formula & symmetry & theory & result \\
\hline
MgCd$_3$S$_4$ & Pmm2 & r2SCAN meta-GGA & conventional cell volume (8 atoms) 197.3 Å³ \\
Fe$_{22}$GaB$_6$ & Fm$\bar{3}$m & r2SCAN meta-GGA & unit-cell volume (116 atoms) 1221 Å³; volume per atom 10.53 Å³ \\
Pb$_5$HgSe$_5$Te & P3m1 & PET-OMat-S (machine-learned potential) & conventional cell volume (12 atoms) 443.8 Å³ \\
MgY$_2$In & Immm & PET-OMat-S (machine-learned potential) & cell volume (8 atoms) 212.9 Å³; volume per atom 26.61 Å³ \\